Computed values

Within a dielectric-dependent hybrid + SOC, a Ba0.5Ca0.5GeO3/NaNbO3 heterostructure, strained to Ba0.5Ca0.5GeO3 (001) is found to have a hole barrier from the first layer into the second of 0.179 eV, a calculated first layer's gap of 2.394 eV and a calculated second layer's gap of 3.537 eV.